Compound & Space group & System & Theory & Result \\
\hline
Ba₄Mn₂O₇ & Cmce, No. 64 & - & r2SCAN+U & effective mass of electrons 3.60 m0 \\
NiTi2N3 & C2/m & double counting: fixed, bands: pbesol, kelvin: 600 & PBEsol+DMFT at 600 K with a fixed double counting & magnetic-ion contribution to the states at the poorer edge of the DMFT gap (0 if there is no gap or a wide band sets it) 65 % \\
KSrP & Pnma & - & r2SCAN+rVV10 shifted to the HSE06 gap & calculated blueshift of the absorption onset from the bandgap 0.23 eV; photon energy at which the direct absorption coefficient reaches 10 μm⁻¹ 2.59 eV; 589 nm absorption coefficient due to k-conserving transitions 0.00 per μm; ideal solar cell efficiency for a 0.5 μm thick absorber with direct absorption only 16.3 % \\
SrB₂S₄ & Cc, No. 9 & - & DFT (r2SCAN) & bulk/shear modulus ratio 1.91; P-wave velocity V_P 4.78 km/s; transverse speed of sound 2.65 km/s; mean acoustic wave velocity 2.96 km/s; Debye temperature θ_D 323 K; theoretical minimum κ_L 0.76 W/(m·K) \\
Y5Ge3 & I4/mcm & - & DFT (r2SCAN) & average QTAIM charge of Y 1.39 e; average QTAIM charge of Ge -2.22 e \\
La₂CuZn₄Si₃ & P4̄m2, No. 115 & - & DFT (r2SCAN) & reflectance (λ = 450 nm) 53 %; reflectance (λ = 550 nm) 53 %; reflectance (λ = 633 nm) 54 %; reflectance (λ = 650 nm) 54 % \\
KNa₂AgBr₄ & Cmcm, No. 63 & - & r2SCAN+rVV10 & magnitude of the Na quadrupole coupling constant 1.06 MHz; highest ν_NQR(Na) 0.540 MHz; principal EFG component V_zz at the Ag site -1.66 ×10²¹ V/m²; quadrupole asymmetry parameter for silver 0.26 \\
AgTiF6 & P-1 & (01-1) surface, ending in F over 2 F & DFT (r2SCAN) & E_surf 0.17 J m-2 \\